Calculated properties

Fe2Ir7 [P-31m, No. 162] by PET-OMat-S (machine-learned potential) (remark: not the ground state) -> cell volume V 125.9 Å³, number of formula units Z 1, volume per atom 13.98 Å³